| Formula | Symmetry | Functional | Cell volume V [Å³] | Number of formula units Z | Volume per atom [Å³] |
|---|---|---|---|---|---|
| La4SeO3 | Pm-3m | PET-OMAD-S (machine-learned potential) | 162.6 | 1 | 20.33 |